Calculated properties

According to DFT-PBEsol, Am2CoAl4Ge2 (I4/mmm) has a f-electron excitation energy to the unoccupied bands in the Hubbard-I approximation of 3.1 eV.